1. ZrCoBN (P4/nmm, No. 129): r2SCAN volume of the unit cell (8 atoms) 80.80 Å³
2. CrAu3 (Pm-3m): SevenNet-l3i5 (machine-learned potential) volume of the unit cell (Z = 1) 70.23 Å³
3. WReO6 (P4/mbm, No. 127): PBEsol volume of the unit cell 215.8 Å³, number of atoms in the cell 16
4. Ca2AuRuO6 (Imma, No. 74): LAK volume of the unit cell 536.4 Å³, number of formula units Z 4
5. clinopyroxene MgGeO3 (C2/c, No. 15): PBE volume of the unit cell (Z = 8) 453.2 Å³
6. ordered Sn0.25Si0.25Ge0.5 (R3m, No. 160): PET-MAD-S 1.6 (machine-learned potential) volume of the unit cell (hexagonal axes, 12 atoms) 300.1 Å³, volume per atom 25.01 Å³
7. IrAl5 (Pmmm, No. 47): PBEsol volume of the unit cell 89.66 Å³, number of formula units Z 1
8. In3AlN4 (Pm, No. 6): revPBE0 volume of the unit cell 113.7 Å³, number of formula units Z 1, volume per atom 14.21 Å³
9. Gd2CuGa3 (P6_3/mmc, No. 194): PBE+U volume of the unit cell (12 atoms) 234.5 Å³
10. PbTe3 (P4/nmm, No. 129): SG4 volume of the unit cell (Z = 2) 253.4 Å³
11. 4H-CdBr2: PBE+D3(BJ) volume of the unit cell 173.7 Å³, number of formula units Z 2
12. HgMg4SSe4 (R3m): r2SCAN volume of the unit cell (hexagonal axes) 785.4 Å³, number of formula units Z 3
13. TiO2-B: GFN1-xTB (tight binding) volume of the unit cell 253.7 Å³, number of formula units Z 8, volume per atom 10.57 Å³
14. TaRhCoPt (Pmmm, No. 47): SevenNet-0 (machine-learned potential) volume of the unit cell (4 atoms) 57.66 Å³
15. Sn6Si3Ge (R3m, No. 160): r2SCAN volume of the unit cell (hexagonal axes) 872.0 Å³, number of formula units Z 3
16. LiYRhSb (F-43m): PBEsol volume of the unit cell (16 atoms) 282.4 Å³, volume per atom 17.65 Å³
17. orthorhombic LaScO3: PBEsol volume of the unit cell (20 atoms) 261.2 Å³
18. CaAl2C2 (P-3m1, No. 164): PET-MAD-S 1.6 (machine-learned potential) volume of the unit cell 65.49 Å³, number of formula units Z 1, volume per atom 13.10 Å³
19. BaPtSnSi2 (I4mm, No. 107): r2SCAN volume of the unit cell 222.7 Å³, number of formula units Z 2, volume per atom 22.27 Å³
20. GaAl2PAs2 (Imm2, No. 44): GFN1-xTB (tight binding) volume of the unit cell (12 atoms) 264.7 Å³
21. MgHo2Co2 (Cmmm, No. 65): PBE volume of the unit cell (10 atoms) 208.8 Å³, volume per atom 20.88 Å³
22. Cs2Se3 (Cmc21): r2SCAN+rVV10 volume of the unit cell (Z = 4) 740.6 Å³
23. Tl2CdGeTe4 (I-42m): r2SCAN volume of the unit cell 526.7 Å³, number of formula units Z 2
24. FeCd2SeTe2 (C2/m, No. 12): PBEsol (remark: doubtful: the cells may differ in a second way, such as a distortion that only some of them made, so their differences needn't come from the stated change) volume of the unit cell 567.6 Å³, number of atoms in the cell 24
25. MgCdZn4Te6 (Pmm2): PET-OMat-S+D3(BJ) (machine-learned potential) volume of the unit cell (12 atoms) 360.1 Å³
26. NiCrF6 (P-31c, No. 163): r2SCAN+U volume of the unit cell (16 atoms) 180.2 Å³, volume per atom 11.26 Å³
27. TlCuS (P4/nmm, No. 129): r2SCAN+rVV10 volume of the unit cell (6 atoms) 122.8 Å³
28. Ag3PSe4 (P-43m, No. 215): PBEsol volume of the unit cell 194.8 Å³, number of atoms in the cell 8
29. Ag2HgGeTeS3 (Cm, No. 8): r2SCANh volume of the unit cell (16 atoms) 398.6 Å³
30. RuV2O5 (P-1, No. 2): r2SCAN+U volume of the unit cell (32 atoms) 323.5 Å³
31. NaCl-type LiBr: RPBE volume of the unit cell 176.9 Å³, number of formula units Z 4
32. white tin (Sn): r2SCAN volume of the unit cell 110.2 Å³, number of atoms in the cell 4, volume per atom 27.56 Å³